Calculated properties

Hg3 Rb2 Se4 in Ibam by r²SCAN+rVV10 -> vibrational contribution to the entropy at 50 K 126.0 J/(mol K), vibrational contribution to the entropy at 100 K 242.1 J/(mol K), vibrational contribution to the entropy at 200 K 382.5 J/(mol K), vibrational contribution to the entropy at 298 K 468.9 J/(mol K), vibrational contribution to the entropy at 600 K 624.6 J/(mol K), vibrational contribution to the entropy at 1000 K 738.9 J/(mol K)
Eu3 Pt2 in R$\bar{3}$ by r²SCAN -> formation energy relative to the convex hull 0.0 meV/atom, cohesive energy per atom 4.53 eV per atom, DOS at E$_F$ 0.69 per eV per atom, band value of the electronic specific heat coefficient 8.15 mJ/(mol K²), ρ 10.44 g/cm³, formation energy with SOC -0.923 eV per atom
Hf1 Zn1 Zr2 in P4/mmm by r²SCAN -> formation energy relative to the convex hull 34 meV/atom, cohesive energy per atom 4.94 eV per atom, DOS at E$_F$ 1.04 per eV per atom, band value of the electronic specific heat coefficient 9.80 mJ/(mol K²), ρ 8.51 g/cm³, formation energy with SOC -0.143 eV per atom
N5 Ta2 V2 Zr1 in P3m1, on the lattice of Ta2NbV2N5 by PBEsol+DMFT -> Sommerfeld coefficient 5.86 mJ/(mol K²)
Cu2Au2Zn in C2/m by r²SCAN -> formation energy relative to the convex hull 14 meV/atom, cohesive energy per atom 3.33 eV per atom, DOS at E$_F$ 0.29 per eV per atom, band value of the electronic specific heat coefficient 3.35 mJ/(mol K²), ρ 13.51 g/cm³, formation energy with SOC -0.122 eV per atom
Mo3 Pt5 in P4/mmm by PBEsol+DMFT -> Sommerfeld coefficient 15.392 mJ/(mol K²)
K2 O5 S2 in P2$_1$/m by r²SCAN -> vibrational contribution to the entropy at 50 K 33.3 J/(mol K), vibrational contribution to the entropy at 100 K 90.9 J/(mol K), vibrational contribution to the entropy at 200 K 177.3 J/(mol K), vibrational contribution to the entropy at 298 K 239.4 J/(mol K), vibrational contribution to the entropy at 600 K 369.0 J/(mol K), vibrational contribution to the entropy at 1000 K 475.2 J/(mol K)
Au1 Ba2 Sr6 in Fm$\bar{3}$m by r²SCAN -> formation energy relative to the convex hull 0.0 meV/atom, cohesive energy per atom 2.24 eV per atom, DOS at E$_F$ 1.12 per eV per atom, band value of the electronic specific heat coefficient 23.76 mJ/(mol K²), ρ 3.39 g/cm³, formation energy with SOC -0.212 eV per atom
Ca1 Cu1 O1 Se1 in P4/nmm, on the lattice of CaCuOTe by PBEsol+DMFT -> Sommerfeld coefficient 6.524 mJ/(mol K²)
Mo1 Si2 in Pnma by r²SCAN -> formation energy relative to the convex hull 8 meV/atom, cohesive energy per atom 5.45 eV per atom, DOS at E$_F$ 0.07 per eV per atom, band value of the electronic specific heat coefficient 0.54 mJ/(mol K²), ρ 5.98 g/cm³; vs measured: Mo1 Si2 (I4/mmm): Sommerfeld coefficient 0.57 mJ/(mol K²) (low-temperature specific heat); Mo1 Si2 (tetragonal, I4/mmm): density 6.24 g/cm³ (theoretical density)
Ga5 Ru2 Sr1 in Immm by r²SCAN -> formation energy relative to the convex hull 114 meV/atom, cohesive energy per atom 3.94 eV per atom, DOS at E$_F$ 0.49 per eV per atom, band value of the electronic specific heat coefficient 9.28 mJ/(mol K²), ρ 7.13 g/cm³
Ga1 Ni1 Pd1 Zn1 in P4mm by r²SCAN -> formation energy relative to the convex hull 56 meV/atom, cohesive energy per atom 3.71 eV per atom, DOS at E$_F$ 0.41 per eV per atom, band value of the electronic specific heat coefficient 3.92 mJ/(mol K²), ρ 9.61 g/cm³
Ag1 Ba1 S1 Se2 Y1 in Cmcm by r²SCAN+rVV10 -> constant-volume heat capacity at 50 K 61.2 J/(mol K), constant-volume heat capacity at 100 K 109.2 J/(mol K), constant-volume heat capacity at 200 K 136.8 J/(mol K), constant-volume heat capacity at 298 K 143.4 J/(mol K), constant-volume heat capacity at 600 K 148.2 J/(mol K), constant-volume heat capacity at 1000 K 148.8 J/(mol K)
As2 Ba2 Cu1 O8 in C2/m by r²SCAN -> constant-volume heat capacity at 50 K 64 J/(mol K), constant-volume heat capacity at 100 K 131 J/(mol K), constant-volume heat capacity at 200 K 207 J/(mol K), constant-volume heat capacity at 298 K 248 J/(mol K), constant-volume heat capacity at 600 K 298 J/(mol K), constant-volume heat capacity at 1000 K 313 J/(mol K)
I1 In1 Te1 in P2$_1$/c by r²SCAN+rVV10 -> constant-volume heat capacity at 50 K 43.5 J/(mol K), constant-volume heat capacity at 100 K 61.8 J/(mol K), constant-volume heat capacity at 200 K 71.1 J/(mol K), constant-volume heat capacity at 298 K 72.9 J/(mol K), constant-volume heat capacity at 600 K 74.4 J/(mol K), constant-volume heat capacity at 1000 K 74.7 J/(mol K)
Au4 Co1 Y5 in P4/mmm by PBEsol+DMFT -> Sommerfeld coefficient 26.06 mJ/(mol K²)